Calculated properties

## CaRuPtGe2 in #119
r²SCAN results
remark: metallic, and in good metals electrons carry most of the heat
Pugh ratio (K/G): 1.77
longitudinal wave velocity: 4.84 km s⁻¹
v_t: 2.74 km s⁻¹
v_m: 3.05 km s⁻¹
θ_D: 346 K
minimum lattice thermal conductivity: 0.83 W/(m K)

## Ba4GeP in P4/mmm
r²SCAN results
remark: metallic, and in good metals electrons carry most of the heat
Pugh ratio (K/G): 2.22
longitudinal wave velocity: 3.11 km s⁻¹
v_t: 1.65 km s⁻¹
v_m: 1.84 km s⁻¹
θ_D: 160 K
minimum lattice thermal conductivity: 0.30 W/(m K)

## Sr2MgAg4Zn3 in P-4m2
r²SCAN results
remark: metallic, and in good metals electrons carry most of the heat
Pugh ratio (K/G): 3.67
longitudinal wave velocity: 3.44 km s⁻¹
v_t: 1.54 km s⁻¹
v_m: 1.73 km s⁻¹
θ_D: 183 K
minimum lattice thermal conductivity: 0.46 W/(m K)

## Mg6AuIn2 in #189
r²SCAN results
remark: metallic, and in good metals electrons carry most of the heat
Pugh ratio (K/G): 2.08
longitudinal wave velocity: 4.11 km s⁻¹
v_t: 2.22 km s⁻¹
v_m: 2.48 km s⁻¹
θ_D: 266 K
minimum lattice thermal conductivity: 0.62 W/(m K)

## Mg4In3Bi in #51
r²SCAN results
remark: metallic, and in good metals electrons carry most of the heat
Pugh ratio (K/G): 5.11
longitudinal wave velocity: 3.16 km s⁻¹
v_t: 1.25 km s⁻¹
v_m: 1.41 km s⁻¹
θ_D: 146 K
minimum lattice thermal conductivity: 0.38 W/(m K)

## Ti2NbRh2Al5 in #127
r²SCAN results
remark: metallic, and in good metals electrons carry most of the heat
Pugh ratio (K/G): 1.72
longitudinal wave velocity: 7.05 km s⁻¹
v_t: 4.03 km s⁻¹
v_m: 4.48 km s⁻¹
θ_D: 533 K
minimum lattice thermal conductivity: 1.3 W/(m K)

## CaMgAgAu in #216
r²SCAN results
remark: metallic, and in good metals electrons carry most of the heat
Pugh ratio (K/G): 4.27
longitudinal wave velocity: 3.30 km s⁻¹
v_t: 1.39 km s⁻¹
v_m: 1.58 km s⁻¹
θ_D: 170 K
minimum lattice thermal conductivity: 0.44 W/(m K)

## Ca2MgIr4Sn3 in #115
r²SCAN results
remark: metallic, and in good metals electrons carry most of the heat
Pugh ratio (K/G): 3.98
longitudinal wave velocity: 3.96 km s⁻¹
v_t: 1.72 km s⁻¹
v_m: 1.94 km s⁻¹
θ_D: 210 K
minimum lattice thermal conductivity: 0.54 W/(m K)

## LaZrTaIr2 in I-4m2
r²SCAN results
remark: metallic, and in good metals electrons carry most of the heat
Pugh ratio (K/G): 3.16
longitudinal wave velocity: 4.19 km s⁻¹
v_t: 1.98 km s⁻¹
v_m: 2.22 km s⁻¹
θ_D: 237 K
minimum lattice thermal conductivity: 0.58 W/(m K)

## NbVCo in #74
r²SCAN results
remark: metallic, and in good metals electrons carry most of the heat
Pugh ratio (K/G): 2.41
longitudinal wave velocity: 6.22 km s⁻¹
v_t: 3.22 km s⁻¹
v_m: 3.60 km s⁻¹
θ_D: 447 K
minimum lattice thermal conductivity: 1.2 W/(m K)

## Ti8NiAg3 in #123
r²SCAN results
remark: metallic, and in good metals electrons carry most of the heat
Pugh ratio (K/G): 2.35
longitudinal wave velocity: 5.56 km s⁻¹
v_t: 2.89 km s⁻¹
v_m: 3.24 km s⁻¹
θ_D: 379 K
minimum lattice thermal conductivity: 0.98 W/(m K)

## BaLaPd2 in #11
r²SCAN results
remark: metallic, and in good metals electrons carry most of the heat
Pugh ratio (K/G): 2.97
longitudinal wave velocity: 3.02 km s⁻¹
v_t: 1.46 km s⁻¹
v_m: 1.64 km s⁻¹
θ_D: 160 K
minimum lattice thermal conductivity: 0.36 W/(m K)

## Y2AuIn8 in P4/mmm
r²SCAN results
remark: metallic, and in good metals electrons carry most of the heat
Pugh ratio (K/G): 2.96
longitudinal wave velocity: 3.37 km s⁻¹
v_t: 1.63 km s⁻¹
v_m: 1.83 km s⁻¹
θ_D: 187 K
minimum lattice thermal conductivity: 0.44 W/(m K)

## Er2Ni3B6 in #65
r²SCAN results
remark: metallic, and in good metals electrons carry most of the heat
Pugh ratio (K/G): 1.34
longitudinal wave velocity: 6.90 km s⁻¹
v_t: 4.21 km s⁻¹
v_m: 4.65 km s⁻¹
θ_D: 638 K
minimum lattice thermal conductivity: 1.8 W/(m K)

## SrSbF7 in #2
r²SCAN results
Pugh ratio (K/G): 2.54
longitudinal wave velocity: 3.55 km s⁻¹
v_t: 1.81 km s⁻¹
v_m: 2.02 km s⁻¹
θ_D: 245 K
minimum lattice thermal conductivity: 0.66 W/(m K)

## Li2PbTa2O7 in #139
r²SCAN results
Pugh ratio (K/G): 1.47
longitudinal wave velocity: 5.32 km s⁻¹
v_t: 3.18 km s⁻¹
v_m: 3.52 km s⁻¹
θ_D: 460 K
minimum lattice thermal conductivity: 1.2 W/(m K)

## 2H-stannic sulfide
r2SCAN+rVV10 results
Pugh ratio (K/G): 1.58
longitudinal wave velocity: 3.88 km s⁻¹
v_t: 2.27 km s⁻¹
v_m: 2.52 km s⁻¹
θ_D: 263 K
minimum lattice thermal conductivity: 0.58 W/(m K)

## C24H30Fe4O14 in #2
r2SCAN+rVV10 results
Pugh ratio (K/G): 1.72
longitudinal wave velocity: 5.00 km s⁻¹
v_t: 2.86 km s⁻¹
v_m: 3.18 km s⁻¹
θ_D: 457 K
minimum lattice thermal conductivity: 1.4 W/(m K)

## CaAg4Al6 in #187
r²SCAN results
remark: metallic, and in good metals electrons carry most of the heat
Pugh ratio (K/G): 4.47
longitudinal wave velocity: 4.60 km s⁻¹
v_t: 1.91 km s⁻¹
v_m: 2.16 km s⁻¹
θ_D: 244 K
minimum lattice thermal conductivity: 0.67 W/(m K)

## Tutton salt K2Mg(SeO4)2·6H2O
r²SCAN results
Pugh ratio (K/G): 2.33
longitudinal wave velocity: 4.09 km s⁻¹
v_t: 2.14 km s⁻¹
v_m: 2.39 km s⁻¹
θ_D: 319 K
minimum lattice thermal conductivity: 0.94 W/(m K)

## Sc3CuIn2 in P4/mmm
r²SCAN results
remark: metallic, and in good metals electrons carry most of the heat
Pugh ratio (K/G): 1.79
longitudinal wave velocity: 4.88 km s⁻¹
v_t: 2.76 km s⁻¹
v_m: 3.07 km s⁻¹
θ_D: 334 K
minimum lattice thermal conductivity: 0.77 W/(m K)

## BaIn2GaGe in #44
r²SCAN results
remark: metallic, and in good metals electrons carry most of the heat
Pugh ratio (K/G): 2.33
longitudinal wave velocity: 3.39 km s⁻¹
v_t: 1.77 km s⁻¹
v_m: 1.98 km s⁻¹
θ_D: 197 K
minimum lattice thermal conductivity: 0.43 W/(m K)

## Ba4GaSn3 in #25
r²SCAN results
remark: metallic, and in good metals electrons carry most of the heat
Pugh ratio (K/G): 1.62
longitudinal wave velocity: 3.21 km s⁻¹
v_t: 1.87 km s⁻¹
v_m: 2.07 km s⁻¹
θ_D: 182 K
minimum lattice thermal conductivity: 0.34 W/(m K)

## Cu2(PO4)F in #15
r²SCAN results
Pugh ratio (K/G): 2.38
longitudinal wave velocity: 6.66 km s⁻¹
v_t: 3.45 km s⁻¹
v_m: 3.87 km s⁻¹
θ_D: 521 K
minimum lattice thermal conductivity: 1.5 W/(m K)

## Ir2Al9 in #14
r²SCAN results
remark: metallic, and in good metals electrons carry most of the heat
Pugh ratio (K/G): 1.52
longitudinal wave velocity: 6.29 km s⁻¹
v_t: 3.72 km s⁻¹
v_m: 4.12 km s⁻¹
θ_D: 486 K
minimum lattice thermal conductivity: 1.2 W/(m K)

## magnesium heptaboride in #74
r²SCAN results
Pugh ratio (K/G): 0.98
longitudinal wave velocity: 13.1 km s⁻¹
v_t: 8.59 km s⁻¹
v_m: 9.41 km s⁻¹
θ_D: 1408 K
minimum lattice thermal conductivity: 4.3 W/(m K)

## InSbSe3 in #62
r2SCAN+rVV10 results
Pugh ratio (K/G): 2.11
longitudinal wave velocity: 2.91 km s⁻¹
v_t: 1.57 km s⁻¹
v_m: 1.75 km s⁻¹
θ_D: 174 K
minimum lattice thermal conductivity: 0.37 W/(m K)

## C6H8O4 in P-1
r2SCAN+rVV10 results
Pugh ratio (K/G): 1.99
longitudinal wave velocity: 4.12 km s⁻¹
v_t: 2.26 km s⁻¹
v_m: 2.52 km s⁻¹
θ_D: 367 K
minimum lattice thermal conductivity: 1.1 W/(m K)

## La3In4Al2 in #12
r²SCAN results
remark: metallic, and in good metals electrons carry most of the heat
Pugh ratio (K/G): 1.61
longitudinal wave velocity: 4.04 km s⁻¹
v_t: 2.35 km s⁻¹
v_m: 2.61 km s⁻¹
θ_D: 259 K
minimum lattice thermal conductivity: 0.54 W/(m K)

## Ti5SiB2 in I4/mcm
r²SCAN results
remark: metallic, and in good metals electrons carry most of the heat
Pugh ratio (K/G): 1.56
longitudinal wave velocity: 8.21 km s⁻¹
v_t: 4.83 km s⁻¹
v_m: 5.35 km s⁻¹
θ_D: 671 K
minimum lattice thermal conductivity: 1.8 W/(m K)

## GdIn in #47
r²SCAN results
remark: metallic, and in good metals electrons carry most of the heat
Pugh ratio (K/G): 2.18
longitudinal wave velocity: 3.34 km s⁻¹
v_t: 1.78 km s⁻¹
v_m: 1.99 km s⁻¹
θ_D: 198 K
minimum lattice thermal conductivity: 0.43 W/(m K)

## Ti2V in #65
r²SCAN results
remark: metallic, and in good metals electrons carry most of the heat
Pugh ratio (K/G): 2.73
longitudinal wave velocity: 5.68 km s⁻¹
v_t: 2.82 km s⁻¹
v_m: 3.16 km s⁻¹
θ_D: 370 K
minimum lattice thermal conductivity: 0.97 W/(m K)